Formula & Space group & Method & Result \\
\hline
cubic In₂S₃ & Ia3̄, cubic & r²SCAN+rVV10 & cell volume (Z = 16) 1826 Å³ \\
Li2MgCd3Sc2Te8 & C2 & PET-OMat-S (machine-learned potential) & cell volume 1119 Å³; number of atoms in the cell 32 \\
orthorhombic Ga₄BPAs₄ & Imm2, orthorhombic & PET-MAD-S 1.6 (machine-learned potential) & conventional cell volume 404.5 Å³; number of formula units Z 2; volume per atom 20.23 Å³ \\
trigonal CdZnTe₂ & P3m1, trigonal & PBE & unit-cell volume 130.1 Å³; number of formula units Z 1 \\
CdP4 & P21/c & LAK & cell volume 215.7 Å³; number of atoms in the cell 10; volume per atom 21.57 Å³ \\
B20 RuGe & P213 & PBEsol & volume of the conventional unit cell (Z = 4) 112.6 Å³ \\
Ta2NiS5 & Cmcm & LDA & unit cell volume (32 atoms) 591.7 Å³ \\
Ca3Hf2O7 & Cmc21 & r2SCAN & volume of the conventional unit cell (Z = 4) 638.4 Å³ \\
rhombohedral ordered ZnSe₀.₅Te₀.₁₂₅S₀.₃₇₅ & R3m, rhombohedral & HSE06 & cell volume (hexagonal axes) 1085 Å³; number of atoms in the cell 48; volume per atom 22.61 Å³ \\
tetragonal Ag₂GaAlSe₄ & I4̄2m, tetragonal & MACE-MPA-0 (machine-learned potential) & conventional cell volume 408.1 Å³; number of formula units Z 2; volume per atom 25.51 Å³ \\
Sr2FeCuO4 & C2/m & HSE06 & unit-cell volume 488.4 Å³; number of atoms in the cell 32 \\
rhombohedral CoSnF₆ & R3̄, rhombohedral & r²SCAN+rVV10 & unit-cell volume (hexagonal axes) 305.0 Å³; number of atoms in the cell 24; volume per atom 12.71 Å³ \\
Ca4Pd4ZnAg & C2/m & PBEsol & cell volume 418.9 Å³; number of atoms in the cell 20 \\
Au3SnSb2 & Fmmm & HSE06 & unit cell volume 557.9 Å³; number of formula units Z 4; volume per atom 23.25 Å³ \\
orthorhombic Y₂MoO₅ & Pnma, orthorhombic & r2SCAN & unit cell volume (Z = 4) 361.9 Å³ \\
tetragonal Ba₂Zr₂N₅ & P4/mmm, tetragonal & r²SCAN+rVV10 & cell volume (9 atoms) 157.5 Å³ \\